Computed values

With r2SCAN+rVV10, harmonic, we obtain for rhombohedral LuKTe<sub>2</sub> (R-3m) a maximum phonon frequency (r2SCAN) of 175 cm⁻¹, a most negative vibrational frequency with the r2SCAN meta-GGA (0 if all frequencies are real) of 0 cm⁻¹, a frequency ω of the softest q = 0 optical phonon (r2SCAN with a dispersion correction, imaginary values given as negative) of 92 cm⁻¹, a C<sub>v</sub> (r2SCAN, harmonic, T = 298 K) of 97.6 J/(mol K), an average vibrational frequency of K (r2SCAN) of 116 cm⁻¹ and a r2SCAN+vdW rms vibrational amplitude of K per Cartesian direction at 298 K of 0.137 Å.

With r2SCAN+rVV10, harmonic, we obtain for tetragonal zirconium silicon telluride (ZrSiTe) (P4/nmm) a maximum phonon frequency (r2SCAN) of 340 cm⁻¹, a largest imaginary phonon frequency from dispersion-corrected r2SCAN (given as negative, 0 if none) of 0 cm⁻¹, a lowest zone-center optical phonon frequency from r2SCAN (imaginary modes shown as negative) of 74 cm⁻¹ and a C<sub>v</sub> (r2SCAN, harmonic, T = 298 K) of 69.0 J/(mol K).